rhombohedral YRhH$_6$ (space group No. 166) | r2SCAN | electron band mass: 0.54 m₀
Mg2PbGeAs4 (space group I-4) | mTASK (remark: doubtful) | electron band mass: 0.28 m₀
Bi3W2SbO12 (space group P1) | r2SCAN+rVV10 | electron band mass: 1.52 m₀
monoclinic Cs$_2$Hg$_3$Br$_8$ (space group No. 12) | r2SCAN+rVV10 | electron band mass: 0.63 m₀
Li2ZrBr6 (space group P-31m) | r2SCAN+rVV10 | electron band mass: 3.70 m₀
monoclinic K$_2$Mo$_3$As$_4$O$_{20}$ (space group No. 15) | r2SCAN | electron band mass: 5.90 m₀
rhombohedral Cu$_2$AlGaO$_4$ (space group No. 166) | PBEsol | electron band mass: 0.55 m₀
trigonal Sn$_3$ZrS$_3$Se$_5$ (space group No. 156) | r2SCAN+rVV10 | electron band mass: 0.50 m₀
orthorhombic Na$_2$SrVO(PO$_4$)$_2$ (space group No. 62) | r2SCAN+U | electron band mass: 20.00 m₀
monoclinic Zr$_2$TaNbO$_8$F$_2$ (space group No. 3) | r2SCAN (remark: doubtful) | electron band mass: 1.53 m₀
monoclinic RbCaZnBr$_5$ (space group No. 15) | r2SCAN+rVV10 | electron band mass: 0.42 m₀
orthorhombic magnesium metagermanate (space group No. 61), ε$_{biax}$ = -0.75% in the (001) plane | LDA | electron band mass: 0.36 m₀
triclinic Ca$_5$Cr$_3$O$_{13}$ (space group No. 1) | r2SCAN+U | electron band mass: 36.00 m₀
Lu6Ge4O17 (space group P2/c) | r2SCAN | electron band mass: 0.43 m₀
rhombohedral Tl$_3$Pu$_3$TiS$_8$ (space group No. 166) | r2SCAN+rVV10 | electron band mass: 0.56 m₀
orthorhombic Ba$_2$BiSbS$_5$ (space group No. 36) | r2SCAN+rVV10 | electron band mass: 0.58 m₀
cubic BaSrSi (space group No. 216) | r2SCAN | electron band mass: 1.00 m₀
monoclinic TlNpS$_2$F (space group No. 11) | r2SCAN+rVV10 | electron band mass: 8.60 m₀
monoclinic ZnGePSb (space group No. 9) | GLLB-SC | electron band mass: 0.05 m₀
K2Pu2O7 (space group C2/c) | r2SCAN | electron band mass: 4.20 m₀
tetragonal K$_2$NaGeOF$_5$ (space group No. 107) | PBEsol | electron band mass: 0.57 m₀
orthorhombic RbSi$_2$O$_4$(OH) (space group No. 33) | r2SCAN | electron band mass: 0.49 m₀
monoclinic BiRuS (space group No. 14) | r2SCAN | electron band mass: 0.52 m₀
triclinic YPSe$_2$S$_2$ (space group No. 2) | r2SCAN+rVV10 | electron band mass: 1.00 m₀
tetragonal Sr$_2$InO$_3$Cl (space group No. 129) | vdW-DF-C09 | electron band mass: 0.34 m₀
monoclinic C$_7$H$_4$Cl$_2$N$_4$ (space group No. 14) | r2SCAN+rVV10 | electron band mass: 2.40 m₀
Tl2ZrBr6 (space group C2/m) | r2SCAN | electron band mass: 1.59 m₀
Na3Ni5O10 (space group P-1) | r2SCAN+U | electron band mass: 2.50 m₀
monoclinic C$_{10}$H$_{10}$Cl$_4$N$_2$Pt (space group No. 12), under 6 GPa pressure | HSE06+D3(BJ) | electron band mass: 1.71 m₀
orthorhombic zirconium titanate (space group No. 47), ε_[010] = -2.4%, uniaxial | LDA (remark: doubtful) | electron band mass: 0.90 m₀
C4H10DyN3O12 (space group P-1) | r2SCAN+rVV10 | electron band mass: 43.00 m₀
orthorhombic CsPrMo$_2$O$_8$ (space group No. 49) | r2SCAN | electron band mass: 2.60 m₀